Simulation summary

With DFT (r2SCAN), we obtain for B3AsO6 (P212121) a unit cell volume (40 atoms) of 546.0 Å³.
With rev-vdW-DF2, we obtain for orpiment (As2S3) a cell volume V of 453.4 Å³, a number of atoms in the cell of 20 and a volume per atom of 22.67 Å³.
With DFT-PBEsol, we obtain for the tungsten vanadium tantalum carbide WV2TaC4 (R3m) a unit-cell volume (hexagonal axes, Z = 3) of 233.0 Å³.
Calculations on ScIr6Sn intermetallic (Fm-3m) with DFT (r2SCAN) yield a cell volume V of 487.7 Å³ and a number of formula units Z of 4.